We ran HSE06 on MgTaCu4 (F-43m) (remark: doubtful: it includes the strain energy of another functional's geometry) and found that its E_form is 0.2 eV atom⁻¹.
We ran r2SCAN on α-LiSiON and found that its E_form is -2.0 eV atom⁻¹.